Computed values

Formula	Symmetry	Theory	Result
cubic Rb2CuNiF6	Fm-3m, cubic	PBE+U	conventional cell volume 568.4 Å³; number of atoms in the cell 40; volume per atom 14.21 Å³
Ga2O3	R3m	MACE-MPA-0 (machine-learned potential)	unit cell volume (hexagonal axes, 15 atoms) 158.7 Å³; volume per atom 10.58 Å³
hexagonal MnCo	P-6m2, hexagonal	PET-OMAD-S (machine-learned potential)	unit cell volume 20.02 Å³; number of atoms in the cell 2
cubic Fe3NiN4	P-43m, cubic	AM05	unit cell volume 74.27 Å³; number of atoms in the cell 8